DFT results

Task: estimate the r2SCAN+rVV10 result for AcSbS3 (space group P212121, orthorhombic).
Answer: unit cell volume 530.4 Å³ and number of formula units Z 4

Q: What does r²SCAN give for Ga2Co3 (space group R-3m, rhombohedral)?
A: The unit-cell volume (hexagonal axes) is 390.3 Å³ and the number of atoms in the cell is 30.